| formula | symmetry | theory | remark | result |
|---|---|---|---|---|
| barium silicide | P6/mmm | PET-OMat-S (machine-learned potential) | - | unit-cell volume 76.09 Å³; number of atoms in the cell 3 |
| NaBa₃P | P6₃/mmc | r2SCAN | - | unit-cell volume (10 atoms) 549.5 Å³ |
| K2Sm2NpSe6 | C2/m | r2SCAN+rVV10 | - | unit-cell volume 700.9 Å³; number of atoms in the cell 22; volume per atom 31.86 Å³ |
| In2BiSe | R-3m | LDA | - | unit-cell volume (hexagonal axes, 12 atoms) 317.0 Å³ |
| Sn₂TiSe₃Te₃ | Cm | rev-vdW-DF2 | - | unit-cell volume (Z = 2) 507.9 Å³ |
| PtAgCuAl | Pmmm | EAM (force field) | doubtful: it relaxed to a cell whose proportions differ from the given one's by over 8% | unit-cell volume (Z = 1) 58.49 Å³ |
| ThRhAs | P4/nmm | SevenNet-l3i5 (machine-learned potential) | - | unit-cell volume 142.9 Å³; number of formula units Z 2 |
| SrCdHf₂O₆ | Cmcm | r2SCAN | - | unit-cell volume 522.0 Å³; number of atoms in the cell 40; volume per atom 13.05 Å³ |
| C₃H₁₀PO₃N | P2₁ | r2SCAN+rVV10 | - | unit-cell volume 588.2 Å³; number of formula units Z 4 |
| MgIrZn₂ | I4̄m2 | r2SCAN-L | - | unit-cell volume (Z = 2) 116.8 Å³ |
| CaBi₂Se₄ | R3̄m | r2SCAN+rVV10 | - | unit-cell volume (hexagonal axes) 594.3 Å³; number of formula units Z 3 |
| Sc₄PtAu₃ | Pmmm | r2SCAN | - | unit-cell volume (Z = 1) 151.6 Å³ |